Simulation summary

Within r2SCAN with HSE06 band edges, O vacancy in BaMoO3(SeO3) (P21/c) (site 4e at 0.11 0.61 0.0) (remark: further charges may be stable; From another starting structure this defect rearranged the whole cell, so a lower form exists, its energies are upper limits, and its levels may be wrong) is found to have a double donor level (2+/+) above Ev of 1.84 eV, a double donor level (2+/+) below Ec of 2.58 eV, a donor level (+/0) above Ev of 2.45 eV and a donor level (+/0) below Ec of 1.97 eV.
Within r2SCAN with HSE06 band edges, a N atom occupying a Se lattice site (N_Se) in tetragonal AlInCu2Se4 (I-42m, no. 121) is found to have an acceptor level (0/-) above Ev of 0.08 eV and an acceptor level (0/-) below Ec of 1.10 eV.
Within HSE06, a H interstitial (H_i) in tetragonal ZnBa2F6 (I4/mmm, no. 139) is found to have a transition level (+/-) above Ev of 4.55 eV and a transition level (+/-) below Ec of 2.78 eV.
Interstitial Li in Ag2O3 (Fdd2) was studied in HSE06, where its donor level (+/0) above Ev equals 1.68 eV and its donor level (+/0) below Ec equals 0.07 eV.
A Cu monovacancy (V_Cu) in monoclinic HfCu2Te2Se (C2/m, no. 12) (on the 4i (0.29, 0, 0.58) site) was studied in HSE06, where its acceptor level (0/-) above Ev equals 0.02 eV and its acceptor level (0/-) below Ec equals 0.86 eV.
A W–N defect pair (W_In–N_O) in monoclinic ZnGaInO4 (P2/m, no. 10) (ordered alloy) was studied in PBE0, where its double donor level (2+/+) above Ev equals 2.83 eV.
A Zn monovacancy (V_Zn) in triclinic In2ZnSe2S2 (P1, no. 1) was studied in r2SCAN+rVV10 with HSE06 band edges (remark: further charges may be stable), where its transition level (2+/0) above Ev equals 0.14 eV, its transition level (2+/0) below Ec equals 2.04 eV, its double acceptor level (-/2-) above Ev equals 1.30 eV and its double acceptor level (-/2-) below Ec equals 0.88 eV.
Within HSE06, Zn on Li's site in LiBO2 (I-42d) (remark: further charges may be stable) is found to have a transition level (+/-) above Ev of 7.01 eV and a transition level (+/-) below Ec of 2.20 eV.
A Na atom occupying a Hf lattice site (Na_Hf) in o-HfO2 (Pca21, no. 29) was studied in HSE06, where its transition level (-/3-) above Ev equals 1.50 eV and its transition level (-/3-) below Ec equals 4.59 eV.
An Al atom occupying a Mg lattice site (Al_Mg) in orthorhombic MgCaSrSbAs (Cmc21, no. 36) was studied in HSE06, where its donor level (+/0) above Ev equals 1.54 eV and its donor level (+/0) below Ec equals 0.02 eV.
An O monovacancy (V_O) in smirnite (Bi2O5Te) (Wyck. 4a, frac. coords. 0 0 0.27) was studied in DD-RSH-CAM (remark: further charges may be stable), where its transition level (2+/0) above Ev equals 2.93 eV and its transition level (2+/0) below Ec equals 0.85 eV.
Within HSE06, a B monovacancy (V_B) in trigonal Pb2BO3Br (P321, no. 150) (remark: further charges may be stable) is found to have a double donor level (2+/+) above Ev of 0.58 eV, a double donor level (2+/+) below Ec of 3.70 eV, a transition level (+/-) above Ev of 1.32 eV, a transition level (+/-) below Ec of 2.97 eV, a transition level (-/3-) above Ev of 2.14 eV and a transition level (-/3-) below Ec of 2.15 eV.
Within r2SCAN+rVV10 with HSE06 band edges, a N monovacancy (V_N) in monoclinic P2N6H10S (P21/c, no. 14) (Wyckoff position 4e at (0.17, 0.62, 0.68)) (remark: further charges may be stable) is found to have an acceptor level (0/-) above Ev of 3.08 eV and an acceptor level (0/-) below Ec of 2.57 eV.
A Mg atom occupying an In lattice site (Mg_In) in monoclinic In5RbS8 (C2/m, no. 12) (2d site at (0, 0.5, 0.5)) was studied in HSE06, where its transition level (+/-) above Ev equals 0.54 eV and its transition level (+/-) below Ec equals 1.79 eV.
Within HSE06, a B atom occupying a Ti lattice site (B_Ti) in rutile TiO2 (remark: further charges may be stable) is found to have a transition level (3+/-) above Ev of 0.96 eV and a transition level (3+/-) below Ec of 2.44 eV.
Within DD-RSH-CAM, an In-on-S antisite defect (In_S) in orthorhombic In2SrS4 (Fddd, no. 70) (Wyck. 32h, x/a = 0.02, y/b = -0.0, z/c = 0.66) (remark: further charges may be stable) is found to have a transition level (3+/+) above Ev of 1.66 eV, a transition level (3+/+) below Ec of 2.17 eV, a donor level (+/0) above Ev of 2.87 eV, a donor level (+/0) below Ec of 0.95 eV, an acceptor level (0/-) above Ev of 3.00 eV and an acceptor level (0/-) below Ec of 0.83 eV.
A F monovacancy (V_F) in monoclinic PdAg2BaF6 (C2/m, no. 12) (Wyckoff position 4e at (0.25, 0.25, 0)) was studied in DD-RSH-CAM, where its donor level (+/0) above Ev equals 4.19 eV and its donor level (+/0) below Ec equals 2.15 eV.
Within r2SCAN with HSE06 band edges, a Mg atom occupying an Y lattice site (Mg_Y) in orthorhombic YSi3N5 (P212121, no. 19) (remark: further charges may be stable) is found to have an acceptor level (0/-) above Ev of 1.27 eV and an acceptor level (0/-) below Ec of 3.87 eV.
A H interstitial (H_i) in monoclinic InSbSe (Cm, no. 8) was studied in HSE06, where its transition level (+/-) above Ev equals 1.13 eV and its transition level (+/-) below Ec equals 0.38 eV.
Within HSE06, a Cl atom occupying an O lattice site (Cl_O) in monoclinic CuBiO2 (P21/m, no. 11) (Wyckoff position 2e at (0.8, 0.25, 0.92)) is found to have a transition level (+/-) above Ev of 1.44 eV and a transition level (+/-) below Ec of 0.39 eV.
A Li monovacancy (V_Li) in cation-ordered rocksalt NbLi3O4 was studied in r2SCAN with HSE06 band edges, where its acceptor level (0/-) above Ev equals 1.17 eV and its acceptor level (0/-) below Ec equals 4.34 eV.
Within r2SCAN with HSE06 band edges, B vacancy in KB21H18 (C2) (site 4c at 0.24 0.19 0.37) is found to have a donor level (+/0) above Ev of 1.01 eV, a donor level (+/0) below Ec of 4.42 eV, an acceptor level (0/-) above Ev of 2.81 eV and an acceptor level (0/-) below Ec of 2.62 eV.
Within HSE06, Pb on Bi's site in YBi(PO4)2 (I-4m2) is found to have a donor level (+/0) above Ev of 1.26 eV, a donor level (+/0) below Ec of 4.99 eV, an acceptor level (0/-) above Ev of 1.35 eV and an acceptor level (0/-) below Ec of 4.89 eV.
Within PBE0, a N–Hf defect pair (N_O–Hf_La) in A-type La2O3 (remark: Hf_La–N_O(+5) may not be converged) is found to have a transition level (5+/3+) above Ev of 1.96 eV.
P on C's site in 6H-SiC (P63mc) (site 2b at 1/3 2/3 0.71) was studied in r2SCAN with HSE06 band edges (remark: further charges may be stable), where its donor level (+/0) above Ev equals 2.83 eV and its donor level (+/0) below Ec equals 0.08 eV. As measured, SiC (6H, P63mc) has a defect level below the conduction band of 80 meV (for P, donor, shallowest level) and a defect level below the conduction band of 110 meV (for P, donor, quasicubic (k1, k2) sites unresolved, P-implanted and annealed layer, electrical measurements).
Within DD-RSH-CAM, Li on Cd's site in CdS (P63mc) (site 2b at 1/3 2/3 0.25) is found to have a transition level (+/-) above Ev of 0.82 eV and a transition level (+/-) below Ec of 1.96 eV.
Within HSE06, interstitial Ir (Ir_i) in rhombohedral IrF3 (R-3c, no. 167) is found to have a donor level (+/0) above Ev of 0.56 eV and a donor level (+/0) below Ec of 2.67 eV.
Within HSE06, a Lu monovacancy (V_Lu) in rhombohedral LuTlTe2 (R-3m, no. 166) is found to have an acceptor level (0/-) above Ev of 0.00 eV, an acceptor level (0/-) below Ec of 0.96 eV, a double acceptor level (-/2-) above Ev of 0.03 eV, a double acceptor level (-/2-) below Ec of 0.93 eV, a triple acceptor level (2-/3-) above Ev of 0.06 eV and a triple acceptor level (2-/3-) below Ec of 0.90 eV.
Within DD-RSH-CAM, a N atom occupying an O lattice site (N_O) in triclinic C16H13ClO2S (P-1, no. 2) (on the 2i (0.16, 0.33, 0.49) site) is found to have an acceptor level (0/-) above Ev of 2.18 eV and an acceptor level (0/-) below Ec of 2.53 eV.
Within HSE06, a Mg atom occupying a La lattice site (Mg_La) in monoclinic V3LaO9 (P21/m, no. 11) is found to have a transition level (+/-) above Ev of 1.37 eV and a transition level (+/-) below Ec of 2.83 eV.
Within r2SCAN+rVV10 with HSE06 band edges, a Li atom occupying a Cd lattice site (Li_Cd) in rhombohedral InCdSbTe (R3m, no. 160) is found to have an acceptor level (0/-) above Ev of 0.03 eV and an acceptor level (0/-) below Ec of 0.78 eV.
F on O's site in karrooite (MgTi2O5) (Cmcm) (site 4c at 0 0.78 0.25) was studied in r2SCAN with HSE06 band edges (remark: further charges may be stable), where its donor level (+/0) above Ev equals 4.04 eV and its donor level (+/0) below Ec equals 0.44 eV.